Calculations on an As interstitial in chalcopyrite BeSiAs2 (in the growth environment that most promotes this defect) with r2SCAN with HSE06 band edges (remark: further charges may be stable) yield a formation energy with Fermi level in mid gap of 4.27 eV. Calculations on the cubic CdF2(110)/scheelite-type SrZnF4(001) heterointerface with r2SCAN+rVV10 with HSE06 band edges yield a valence offset (film less substrate) of 0.405 eV and a conduction offset (film less substrate) of -2.03 eV. Calculations on Zn2In2Bi (#127) with r²SCAN yield a reflectance (450 nm) of 82 %, a reflectance (550 nm) of 82 %, a reflectance (633 nm) of 83 % and a reflectance (650 nm) of 83 %. With r2SCAN+rVV10, we obtain for the orthorhombic InS(010)/orthorhombic Sr2Nb2O7(010) interface a work of separation of 0.571 J/m², a shortest distance across of 2.27 Å and an interface dipole of 1.70 eV. Calculations on HfSn2S4 (#12) with r2SCAN+rVV10 yield a net moment of 0.00 μB per atom. Calculations on Ba2Cu2In (#65) with r²SCAN yield a bulk modulus of 28 GPa. Calculations on mobile holes (h⁺) in Tl2Pt2O7 (#227) with r2SCAN + spin-orbit coupling (remark: The undoped crystal's own electrons and holes change the coefficient by 10 μV/K or more up to 10¹⁹ per cm³ at 900 K, and the second set's often at heavier doping and lower temperature too. Those values hang on the gap, and on giving electrons and holes the same relaxation time. r2SCAN usually makes a gap too narrow. HSE06 gives these bands a gap of 1.70 eV) yield a Seebeck coefficient at 600 K (doping 1e+18 per cm³) of 637 μV/K, a Seebeck coefficient at 600 K (doping 1e+19 per cm³) of 441 μV/K, a Seebeck coefficient at 600 K (doping 1e+20 per cm³) of 250 μV/K and a Seebeck coefficient at 600 K (doping 1e+21 per cm³) of 103 μV/K. Calculations on Sc3Sb2Se (#71) with PBEsol yield a bulk modulus of 77 GPa.